Calculations on Ba₂ScAgO₄ [P4/mmm] with SevenNet-0 (machine-learned potential) yield a B_0 of 76 GPa.